| Crystal | Space group | Theory | Remark | Result |
|---|---|---|---|---|
| Al2Ge2O7 | C2/c, No. 15 | r2SCAN | without LO-TO splitting | ω_max(Γ) 981 cm-1 |
| Sr3Fe2SnSe9 | P-3m1, No. 164 | HSE06 | doubtful: it includes the strain energy of another functional's geometry | heat of formation -0.72 eV per atom |